Simulation summary

r2SCAN+rVV10 run on scandium indium selenide Sc₃InSe₆ [C2/m] finished: magnetic moment per formula unit = 0.00 μB
PBEsol run on LaNiBiO [P4/nmm] finished: net moment = 0.00 μB/formula unit
r²SCAN run on BaPd2In3 [Cmcm] finished: total spin moment = 0.00 μB per formula unit
r²SCAN run on antiperovskite Cr₃NAs finished: magnetic moment = 3.62 μB per formula unit
PBE run on intermetallic Rb₃HfBi₃ [Cm] finished: magnetic moment = 0.00 μB per formula unit
r²SCAN run on LaAlGe₃O₉ [R3̄] finished: magnetic moment = 0.00 μB/formula unit
LDA+U run on Sr₂MnZnO₂Se₂ [Cm] finished: total magnetic moment per formula unit = 0.00 μB
r²SCAN run on intermetallic MnFePd₃Ni₃ [Pmmm] (remark: another spin order may be lower) finished: total magnetic moment per formula unit = 10.38 μB
r2SCAN+rVV10 run on Be₂Sn₂AsP₃ [C2] finished: net magnetic moment = 0.00 μB/formula unit
PBEsol+SOC run on KScMnCl6 [P312] (remark: another spin order may be lower) finished: magnetic moment = 5.00 μB/formula unit
PBEsol run on intermetallic Co₅Pd₂ [C2/m] (remark: another spin order may be lower) finished: magnetic moment per formula unit = 9.11 μB
MS-PBEl run on Mg2ZrMnN4 [P2/m] (remark: another spin order may be lower) finished: magnetic moment = 3.00 μB per formula unit
r²SCAN run on C15b ZrCu₅ finished: net magnetic moment = 0.00 μB per formula unit
r²SCAN run on Li₄Cu₂SbP [Pmn2₁] finished: magnetic moment = 0.00 μB/formula unit
r2SCANh run on Ag₈Cd₁₆Ga₇AlS₃₂ [Cm] finished: net magnetic moment per formula unit = 0.00 μB
HSEsol run on calcium oxide CaO finished: net moment per formula unit = 0.00 μB
PBEsol+SOC run on Eu2Zn2GeSn [P-6m2] (remark: another spin order may be lower) finished: net moment per formula unit = 13.87 μB
r²SCAN run on Ba₂ZnGe₂O₇ [P4̄2₁m] finished: magnetic moment = 0.00 μB/formula unit
WC run on iron cobalt boride FeCoB₂ [Pmc2₁] (remark: other calculations of this phase find no net moment) finished: net moment = 0.99 μB/formula unit
r2SCAN+U run on cesium iron molybdenum oxide CsFeMo₂O₈ [P3̄] finished: magnetic moment = 0.00 μB per formula unit
r2SCAN+rVV10 run on sodium iron chloride NaFeCl₁₄ [P1] finished: total spin moment = 0.00 μB/formula unit
r²SCAN run on intermetallic LaAu₄Zn₂ [I4/mmm] finished: magnetic moment = 0.00 μB per formula unit
r²SCAN run on intermetallic Nb₃WCo₈Al₄ [Pm3̄m] (remark: another spin order may be lower) finished: net moment per formula unit = 8.98 μB
r²SCAN run on intermetallic MnRhZn₂ [P4/mmm] (remark: another spin order may be lower) finished: magnetic moment = 4.25 μB/formula unit
r²SCAN run on niobium aluminum carbide Nb₁₂Al₃C₈ [P6₃/mcm] finished: total spin moment per formula unit = 0.00 μB
r²SCAN run on perovskite-type YRh3B [Pm-3m] (remark: the magnetic order is undecided) finished: net magnetic moment = 0.54 μB/formula unit
PBEsol run on intermetallic Co₂Al₅ [R3̄m] (remark: another spin order may be lower) finished: net magnetic moment = 1.05 μB/formula unit
PBEsol run on intermetallic Au₇Co [Fm3̄m] (remark: not the ground state) finished: magnetic moment = 1.66 μB/formula unit
rev-vdW-DF2 run on O1-CoO₂ [P3̄m1] (remark: other calculations of this phase find no net moment) finished: total magnetic moment per formula unit = 0.66 μB
r²SCAN run on BaSr₃Hf₂O₇S [Cmmm] finished: total magnetic moment = 0.00 μB per formula unit
r²SCAN run on TlAsS₂ [P1̄] finished: net moment = 0.00 μB per formula unit
r²SCAN run on intermetallic ScCu₂ [I4/mmm] finished: total spin moment = 0.00 μB/formula unit